Calculated properties

the study of a defect (r2SCAN, against HSE06's band edges) predicts that H_i in Al2 As4 Ca3 (space group C2/c) has an E_f(H_i⁺, EF = E_VBM) of 1.07 eV.